{"formula": "Zn5S4Se", "sg": "R3m", "xc": "Stillinger-Weber (force field)", "unit cell volume (hexagonal axes) [Å³]": 613.1, "number of formula units Z": 3}
{"formula": "KCl2", "sg": "C2/m", "xc": "HSE06 hybrid DFT", "cell volume [Å³]": 404.5, "number of formula units Z": 4}